Simulation summary

[r2SCAN] GaSbO3 in R3m: volume of the unit cell (hexagonal axes) = 189.6 Å³, number of formula units Z = 3, volume per atom = 12.64 Å³
[r2SCAN] Th2Zn17-type Y2Fe17N3: unit cell volume (hexagonal axes, 66 atoms) = 823.0 Å³
[HSE06] LaYSn2 in Pm: unit cell volume (4 atoms) = 118.9 Å³, volume per atom = 29.74 Å³
[PBEsol] WMo3C4 in Imm2: unit cell volume = 163.0 Å³, number of formula units Z = 2
[SevenNet-0 (machine-learned potential)] BaSrFeSbO6 in F-43m: cell volume V (Z = 4) = 535.1 Å³, volume per atom = 13.38 Å³
[MACE-MPA-0 (machine-learned potential)] ordered In0.8Ga0.2Sb in R-3m: unit cell volume (hexagonal axes, 30 atoms) = 829.5 Å³
[r2SCAN] AuMnS2 in R-3m (remark: doubtful: it relaxed to a cell whose proportions differ from the given one's by over 8%): conventional cell volume (hexagonal axes, 12 atoms) = 240.9 Å³
[PBE] LiPdIn2 in Fm-3m: unit-cell volume = 292.9 Å³, number of atoms in the cell = 16
[PBE] CuAu-I ordered InGaAs2 in P-4m2: unit cell volume = 107.3 Å³, number of atoms in the cell = 4
[r2SCAN+SOC] ZrZn2Ge in P4/mmm: unit cell volume = 65.59 Å³, number of atoms in the cell = 4
[PET-OMat-S (machine-learned potential)] WNb2C3 in Amm2: cell volume (12 atoms) = 136.0 Å³
[r2SCAN] Y5MgAl3 in P6_3/mcm: conventional cell volume (18 atoms) = 463.7 Å³